DFT results

Ga₃Al₃AgSr (space group P4mm) | rMS-RPBEl | cell volume (8 atoms): 165.4 Å³